Simulation summary

We ran DFT (r2SCAN) on V2OsN (P-6m2) and found that its density is 11.28 g/cm³, its cohesive energy is 6.25 eV/atom and its states at Fermi level is 0.55 per eV per atom.
When CsRbP₃ (Fmmm) is calculated with DFT (r2SCAN), the density is 3.00 g/cm³, the energy above competing phases is 1 meV/atom and the cohesive energy is 2.91 eV/atom.
We ran DFT-PBE on CaY₃H₆ (R3̄m) (NM calculation) and found that its density is 3.59 g/cm³, its cohesive energy is 3.42 eV/atom and its states at Fermi level is 0.40 per eV per atom.
When AgYSTe (R3m) is calculated with DFT-PBEsol, the density is 6.260 g/cm³, the mean distance to the nearest neighbour is 2.794 Å, the lattice constant a is 4.157 Å, the lattice constant c is 18.95 Å and the mean distance from the Y site to its 6 nearest neighbours is 2.894 Å.
We ran DFT-PBE on SrZn₂Sb₂ (P3̄m1) and found that its density is 5.50 g/cm³, its energy above competing phases is -28 meV/atom, its cohesive energy is 2.33 eV/atom and its states at Fermi level is 0.05 per eV per atom.
When BaMn2Te3 (Cmcm) is calculated with DFT (r2SCAN), the density is 5.65 g/cm³ and the cohesive energy is 3.62 eV/atom.
We ran DFT-PBE on CrHfTaO6 (P42nm) and found that its density is 8.02 g/cm³, its energy above competing phases is 28 meV/atom and its cohesive energy is 6.94 eV/atom.
We ran DFT-PBE on rock-salt PaC and found that its density is 12.31 g/cm³, its energy above competing phases is -40 meV/atom, its cohesive energy is 7.87 eV/atom and its states at Fermi level is 0.87 per eV per atom.
When Os₂Rh (Cmcm) is calculated with DFT-PBE, the density is 18.93 g/cm³, the energy above competing phases is 1 meV/atom, the cohesive energy is 7.51 eV/atom and the states at Fermi level is 0.72 per eV per atom.
When LiMnO4 (Cmcm) is calculated with DFT (r2SCAN), the density is 2.93 g/cm³ and the cohesive energy is 4.20 eV/atom.
When NpAsS (P2₁/m) is calculated with DFT (r2SCAN), the density is 8.69 g/cm³, the energy above competing phases is -118 meV/atom, the cohesive energy is 5.04 eV/atom and the states at Fermi level is 0.10 per eV per atom.
Measurements on TlBr (CsCl type, Pm-3m) find a density of 7.453 g/cm³ (powder, 301 K, X-ray diffraction). Measurements on TlBr (Pm-3m) find a cohesive energy of 111.5 kcal/mol, or 2.418 eV per atom. We ran r2SCAN+rVV10 on rock-salt TlBr and found that its density is 6.56 g/cm³ and its cohesive energy is 2.84 eV/atom.
In experiments on CeNiSi2 (Cmcm), the density is 6.12 g/cm³ (CeNiSi2 type, X-ray density, X-ray diffraction). We ran DFT (r2SCAN) on CeNiSi2 (Cmcm) and found that its density is 6.25 g/cm³, its energy above competing phases is -40 meV/atom, its cohesive energy is 5.34 eV/atom and its states at Fermi level is 0.94 per eV per atom.
When NbMoCSi (P3m1) is calculated with DFT-PBEsol, the density is 7.339 g/cm³, the mean distance to the nearest neighbour is 2.291 Å, the lattice constant a is 2.974 Å, the lattice constant c is 6.763 Å and the mean distance from the Nb site to its 3 nearest neighbours is 2.257 Å.
As measured, Ta2O5 (phase not stated) has a density of 8.2 g/cm³ (given as specific gravity) and a cohesive energy of 7.16 eV per atom (atomization enthalpy at 298 K, from measured heats, thermochemical cycle). When Ta₂O₅ (C2/c) is calculated with DFT (r2SCAN), the density is 7.59 g/cm³, the energy above competing phases is -109 meV/atom and the cohesive energy is 7.39 eV/atom.
When MnFeF₄ (I4₁md) is calculated with r2SCAN+rVV10, the density is 4.18 g/cm³, the energy above competing phases is 6 meV/atom and the cohesive energy is 4.63 eV/atom.